Simulation summary

## HfTa3C2 (C2/m)
SCAN results
remark: doubtful: it includes the strain energy of another functional's geometry
ΔH_f: -0.64 eV per atom

## a-Ge33Sb24Se24S19 (at.%)
r2SCAN meta-GGA results
remark: a learned potential made the glass
static relative permittivity ε_r: 22.312

## AcN3Zn3 (P6_3/m, No. 176)
r2SCAN meta-GGA results
N 2p orbital occupancy per atom: 4.5
centre of gravity of the occupied N 2p states with respect to the top of the valence band: -2.78 eV

## Ti2AlN(0001) on a hexagonal BN(0001) substrate
r2SCAN+rVV10 results
remark: this method failed a lab check: work of separation
work of separation W_sep: 1.02 J m-2

## GeHfMo (Pnma, No. 62)
r2SCAN meta-GGA results
NN Mo–Ge separation: 2.56 Å
NN Hf–Ge separation: 2.75 Å

## C16H20N8O8Zn (P-1, No. 2)
r2SCAN+rVV10 results
C24: 20.8 GPa
C25: 9.6 GPa
C26: 13.0 GPa
C34: 10.9 GPa
C35: 1.3 GPa
C36: 4.8 GPa

## Ag6O20Te4W3 (C2/c, No. 15), N_O defect, crystallographic site 8f, atomic coordinates (0.23, 0.41, 0.45)
DD-RSH-CAM results
charge-state transition level (+/−) referenced to the VBM: 1.52 eV
charge-state transition level (+/−) under the CBM: 3.47 eV

## NbIr(101) on a MoP(0001) substrate
r2SCAN+rVV10 results
work of separation W_sep: 5.24 J m-2
smallest cross-interface atomic separation: 2.58 Å
contact potential across the interface: 0.25 eV

## S3Sn4Te (Pmn2_1, No. 31), (100)-oriented surface
band alignment in G0W0 (on r2SCAN's bands) results
surface IP (G0W0): 4.87 eV
surface G0W0 electron affinity: 4.02 eV

## Ca5Ge3O11 (P-1, No. 2), hole transport
r2SCAN + spin-orbit coupling results
remark: The holes are so heavy that they may hop rather than move in bands, which the calculation assumes
thermopower S with 1e+18 carriers/cm³ at 300 K: 686 uV/K
thermopower S with 1e+19 carriers/cm³ at 300 K: 488 uV/K
thermopower S with 1e+20 carriers/cm³ at 300 K: 290 uV/K
thermopower S with 1e+21 carriers/cm³ at 300 K: 98 uV/K

## amorphous Si52Al28B20 oxide
r2SCAN+rVV10 results
remark: a learned potential made the glass
high-frequency relative permittivity (ε_∞): 2.31
total static dielectric constant: 4.91

## kieserite (MgSO4·H2O), Zn_Mg defect, defect formation energy minimized over growth conditions
r2SCAN with HSE06 band edges results
energy of formation for net charge 0 with the electron chemical potential at the VBM: 0.10 eV
energy of formation for net charge -1 with the electron chemical potential at the VBM: 7.55 eV
energy of formation for net charge -2 with the electron chemical potential at the VBM: 14.31 eV

## RuAl(110)/1L Sb2Te3 junction
r2SCAN+rVV10 with HSE06 band edges results
remark: the sheet didn't stay whole; this method failed a lab check: a barrier's change between two contacts, against spectra
φ_Bn: -0.132 eV
φ_Bp: 0.866 eV

## CsF2I (P6_3/mmc, No. 194)
DFT (PBEsol) results
average volume per atom: 32.4 Å^3/atom

## a-As30Te30Ge20Sb20
r2SCAN+rVV10 results
remark: a learned potential made the glass
average Born effective charge of As: -0.50 e
average Born effective charge of Ge: 1.66 e
average Born effective charge of Sb: 1.84 e
average Born effective charge of Te: -1.83 e

## Cd3Hg2SSe4 (Imm2, No. 44)
DFT (PBEsol) results
calculated electronic band gap: 0.00 eV